| formula | space group | theory | remark | magnetic moment per formula unit [μB] |
|---|---|---|---|---|
| GdAuAl₄Ge₂ | No. 166 | r2SCAN meta-GGA | - | 7.14 |
| Sr4PbTi3O12 | P21 | DFT (PBEsol) | - | 0.00 |
| NaRu₂O₄ | No. 62 | r2SCAN meta-GGA | - | 0.00 |
| CsGeBr₂Cl | No. 156 | r²SCAN+rVV10 | - | 0.00 |
| W₂Co₃Pt₄ | No. 12 | HSEsol | - | 4.36 |
| PtTe | R-3m | r2SCAN meta-GGA | - | 0.00 |
| PtGeSb | No. 61 | r2SCAN meta-GGA | - | 0.00 |
| HfFeSi2 | Immm | r2SCAN meta-GGA | the magnetic order is undecided | 0.6 |